{"compound": "Co1 Ge1 Rh4 Zn2", "space_group": "P4/mmm, No. 123", "method": "r2SCAN", "energy above hull [meV/atom]": 48, "cohesive energy [eV/atom]": 4.55, "states at Fermi level [per eV per atom]": 0.25, "unenhanced Sommerfeld coefficient [mJ/(mol K²)]": 4.72, "density [g/cm³]": 10.57}
{"compound": "CoAl6Ge2", "space_group": "P-6", "system": "-1.5% uniaxial strain along [11-20]", "method": "PBEsol+DMFT", "electronic heat capacity coefficient γ [mJ/(mol K²)]": 6.390}